1. Ge2Pt2Sr in No. 139: r2SCAN unit cell volume 596.4 Å³, number of atoms in the cell 30
2. Si11Sn in No. 8: PET-OMAD-S (machine-learned potential) unit cell volume 504.7 Å³, number of atoms in the cell 24, volume per atom 21.03 Å³
3. LaNi2Si2 in No. 139: MACE-MPA-0 (machine-learned potential) unit cell volume 165.1 Å³, number of formula units Z 2, volume per atom 16.51 Å³
4. TaVNbRu in P4mm: PBEsol unit cell volume (4 atoms) 61.49 Å³, volume per atom 15.37 Å³
5. AuInPd2 in No. 99: MACE-MPA-0 (machine-learned potential) unit cell volume (Z = 1) 70.80 Å³
6. Ga2Se2Te3 in No. 12: LDA unit cell volume 373.5 Å³, number of formula units Z 2
7. Co3CrGe2O8 in No. 74: PBE+U unit cell volume 609.8 Å³, number of atoms in the cell 56
8. Sn5SbTe4 in I4/m: r2SCAN+rVV10 unit cell volume 616.6 Å³, number of formula units Z 2, volume per atom 30.83 Å³
9. GaAl4Sb2N3 in C2: PET-OMAD-S (machine-learned potential) unit cell volume (Z = 2) 324.1 Å³, volume per atom 16.21 Å³
10. CdS2Sn in No. 99: r2SCAN+rVV10 unit cell volume (4 atoms) 97.79 Å³
11. AlAsPSc in No. 109: PET-OMat-S (machine-learned potential) unit cell volume 301.8 Å³, number of atoms in the cell 16
12. Cl3I2Tl5 in No. 12: r2SCAN+rVV10 unit cell volume 722.8 Å³, number of formula units Z 2
13. La2NiPt4Sn3 in P-4m2: r2SCAN unit cell volume (10 atoms) 215.9 Å³
14. AlCu2Ni in No. 123: EAM (force field) unit cell volume (4 atoms) 51.77 Å³
15. ZnSe (zinc selenide) in No. 181: r2SCAN unit cell volume (Z = 3) 123.7 Å³
16. GaLaPd in No. 62: r2SCAN unit cell volume 260.8 Å³, number of formula units Z 4
17. HfNW in No. 157: MACE-MPA-0 (machine-learned potential) unit cell volume 123.1 Å³, number of atoms in the cell 9
18. Ag2Cl6GeSn in No. 146: SevenNet-0 (machine-learned potential) unit cell volume (hexagonal axes) 872.1 Å³, number of atoms in the cell 30, volume per atom 29.07 Å³
19. AuNSr2 in No. 166: LDA unit cell volume (hexagonal axes, 12 atoms) 267.5 Å³
20. Ag2RaTl in No. 12: r2SCAN unit cell volume (Z = 4) 488.6 Å³
21. Ni2Sc3Zn in No. 123: PBEsol unit cell volume 96.66 Å³, number of atoms in the cell 6
22. Se2S7 in P31: r2SCAN+rVV10 unit cell volume (Z = 3) 743.6 Å³
23. HfOs2Zr in No. 225: r2SCAN unit cell volume (16 atoms) 276.8 Å³
24. Ho2MnCo2Al in Amm2: PBE unit cell volume (24 atoms) 400.6 Å³, volume per atom 16.69 Å³
25. KrS4W2 in No. 187: r2SCAN+rVV10 unit cell volume (14 atoms) 339.5 Å³
26. Ir3Si5Y2 in No. 72: r2SCAN unit cell volume 660.0 Å³, number of formula units Z 4
27. Ag2SO4 in I-42m: r2SCAN unit cell volume (Z = 2) 211.1 Å³
28. Sc5YN6 in P4/mmm: PBEsol unit cell volume 141.2 Å³, number of formula units Z 1
29. Cu2Na2SeTe in No. 99: PET-OMAD-S (machine-learned potential) unit cell volume (6 atoms) 121.8 Å³
30. Ruddlesden-Popper Ba2ZrO4 in I4/mmm: r2SCAN unit cell volume (14 atoms) 237.3 Å³
31. AgLaMg2 in No. 216: SevenNet-l3i5 (machine-learned potential) unit cell volume (Z = 4) 402.5 Å³
32. KAsF6 (potassium hexafluoroarsenate) in No. 148: r2SCAN unit cell volume (hexagonal axes, Z = 3) 331.4 Å³, volume per atom 13.81 Å³